Computed values

Within HSE06, ordered In$_{0.6}$Al$_{0.4}$Sb (Imm2) is found to have a unit cell volume of 652.1 Å³ and a number of atoms in the cell of 20.